HSEsol run on Cu2TlAlSe4 (I-4) finished: calculated band-gap energy = 0.8 eV
HSE run on NaLaIn2Br6 (R3) finished: calculated band-gap energy = 4.1 eV
r²SCAN run on Li7VAs4 (P42/nmc) finished: calculated band-gap energy = 0.7 eV
HSE run on HgSTe (Te content 11.9%) (P3221), randomly substituted solid solution finished: calculated band-gap energy = 1.9 eV
HSE run on K2Mg(CO3)2 (R-3m) finished: calculated band-gap energy = 6.2 eV
HSE run on Cs2RbVOF5 (I4mm) finished: calculated band-gap energy = 4.2 eV
DD-r2SCANH with spin-orbit coupling run on Pb2CdS3 (Pnma) finished: calculated band-gap energy = 1.8 eV
GGA-PBEsol run on BaCuSi2 (Cmcm) finished: calculated band-gap energy = 0.0 eV
HSE run on Ga4AlN2As3 (Imm2) finished: calculated band-gap energy = 1.1 eV
HSE run on YPa3N6 (Ia-3) finished: calculated band-gap energy = 2.1 eV
r2SCANh run on In3Sb2As (I-4m2) finished: calculated band-gap energy = 0.2 eV
CAM-B3LYP run on V2MoO8 (Cmm2), -2% uniaxial strain along [001] finished: calculated band-gap energy = 5.1 eV
HSE run on Bi2GaS4I (C2/m), in the unit cell of Bi2InS4I finished: calculated band-gap energy = 1.9 eV
HSE run on ScVO2(SeO3)2 (P21/c) finished: calculated band-gap energy = 4.1 eV
HSE run on C11H10N2O (Cc) finished: calculated band-gap energy = 4.6 eV
HSE run on Hf6PtAl2 (P-62m), biaxially strained by -1% in the (11-20) plane finished: calculated band-gap energy = 0.0 eV